AsNiP (No. 31) was studied in r²SCAN, where its field gradient Vzz (Ni) equals 0.92 ×10²¹ V/m², its field gradient's asymmetry (Ni) equals 0.02, its quadrupole coupling size (Ni) equals 3.61 MHz, its highest NQR line (Ni) equals 1.81 MHz, its field gradient Vzz (As) equals 5.59 ×10²¹ V/m² and its field gradient's asymmetry (As) equals 0.04. C29H35NO6 (P1) was studied in r²SCAN+rVV10, where its field gradient Vzz (N) equals -10.2 ×10²¹ V/m², its field gradient's asymmetry (N) equals 0.01, its quadrupole coupling size (N) equals 5.03 MHz and its highest NQR line (N) equals 3.79 MHz.